Simulation summary

At the r2SCAN+rVV10 level, trifluoramine oxide (P21/c, no. 14) shows a unit cell volume (20 atoms) of 246.4 Å³ and a volume per atom of 12.32 Å³.

According to GGA-PBEsol, LaSeBr (Pnma, no. 62) has a volume of the unit cell of 316.9 Å³ and a number of atoms in the cell of 12.

At the OFR2 level, ScZrNi2 (P4/mmm, no. 123) shows a volume of the unit cell of 63.49 Å³, a number of atoms in the cell of 4 and a volume per atom of 15.87 Å³.

At the GGA-PBEsol level, Ta2WMo2C5 (P3m1, no. 156) shows a volume of the unit cell of 106.3 Å³, a number of atoms in the cell of 10 and a volume per atom of 10.63 Å³.

At the r²SCAN level, TiTa5Re10N24 (P-1) shows a unit cell volume (80 atoms) of 879.2 Å³.

At the SevenNet-0 (machine-learned potential) level, Sr2CaPt3Si6 (C2/m, no. 12) shows a cell volume of 480.2 Å³, a number of formula units Z of 2 and a volume per atom of 20.01 Å³.

According to r2SCAN+rVV10, NbWGeC3 (P3m1) has a cell volume (6 atoms) of 77.74 Å³.

At the r²SCAN level, Au2GeMoO6 (P3, no. 143) shows a volume of the conventional unit cell (Z = 3) of 379.2 Å³ and a volume per atom of 12.64 Å³.

According to GGA-PBEsol, NaGeBiTe3 (Cm, no. 8) has a unit-cell volume (12 atoms) of 358.7 Å³.

At the MACE-MPA-0 (machine-learned potential) level, chromium disilicide (Fm-3m, no. 225) shows a unit cell volume of 164.3 Å³ and a number of atoms in the cell of 12.

According to r2SCAN+U, Bi2CrVO8 (I-4, no. 82) has a volume of the unit cell (24 atoms) of 304.1 Å³.

According to r2SCAN+rVV10, CdInPuCl6 (P-31c) has a cell volume V of 553.0 Å³ and a number of formula units Z of 2.

At the r2SCAN+D3(BJ) level, WHf2MoS5Se3 (Pm, no. 6) shows a unit cell volume of 251.0 Å³ and a number of atoms in the cell of 12.

At the r²SCAN level, CrZrV2O6 (R3, no. 146) shows a unit cell volume (hexagonal axes, Z = 3) of 321.0 Å³ and a volume per atom of 10.70 Å³.

At the HSE level, K2MoCl4Br2 (C2/m) shows a unit cell volume (Z = 2) of 543.1 Å³.

At the GGA-PBEsol level, EuPdCdCu (F-43m, no. 216) shows a unit cell volume (Z = 4) of 306.2 Å³ and a volume per atom of 19.14 Å³.

According to rev-vdW-DF2, Ag2RuBr6 (R-3) has a unit cell volume (hexagonal axes, 27 atoms) of 701.6 Å³ and a volume per atom of 25.99 Å³.

According to GGA-PBEsol, Gd2B3C2 (Cmmm) has a unit cell volume of 169.2 Å³ and a number of formula units Z of 2.

At the PET-OMAD-S (machine-learned potential) level, Sc2GaN3 (C2/m) shows a volume of the unit cell (Z = 4) of 254.6 Å³.

According to r²SCAN, zinc telluride has a cell volume (8 atoms) of 226.0 Å³.

According to r²SCAN, EuGd2BeO5 (P21/c, no. 14) has a unit-cell volume (Z = 4) of 433.4 Å³ and a volume per atom of 12.04 Å³.

At the r²SCAN level, Ru4ZnP2 (Pnma, no. 62) shows a cell volume of 373.0 Å³, a number of atoms in the cell of 28 and a volume per atom of 13.32 Å³.

At the r²SCAN level, SrCa2P2 (P-3m1, no. 164) shows a unit cell volume (5 atoms) of 143.2 Å³ and a volume per atom of 28.65 Å³.

At the GGA-PBE level, Ag2CdPb (Pmm2, no. 25) shows a unit cell volume (4 atoms) of 89.01 Å³ and a volume per atom of 22.25 Å³.

According to SevenNet-l3i5 (machine-learned potential), Pt5HgP (P4/mmm, no. 123) has a cell volume of 114.6 Å³ and a number of formula units Z of 1.

According to HSE, δ-TaN (Fm-3m) has a unit cell volume (8 atoms) of 84.08 Å³.

According to r2SCAN+rVV10, CsAgZrTe2S (P21/m) has a cell volume V of 364.4 Å³ and a number of atoms in the cell of 12.

At the r²SCAN level, Ir2ZnSn2 (Immm) shows a cell volume of 176.8 Å³, a number of atoms in the cell of 10 and a volume per atom of 17.68 Å³.

According to r²SCAN, Fe2Al3 (I4/mmm, no. 139) has a unit cell volume of 124.2 Å³, a number of formula units Z of 2 and a volume per atom of 12.42 Å³.

At the HSE03 level, KMnF2Cl2 (P4/mmm, no. 123) shows a cell volume V of 122.5 Å³ and a number of atoms in the cell of 6.

At the GGA-PBEsol level, Na4MgSi2Se6 (C2, no. 5) shows a unit cell volume (Z = 2) of 605.4 Å³ and a volume per atom of 23.29 Å³.

At the r²SCAN level, Ce2ZrO6 (C2/c, no. 15) shows a unit cell volume of 456.8 Å³, a number of atoms in the cell of 36 and a volume per atom of 12.69 Å³.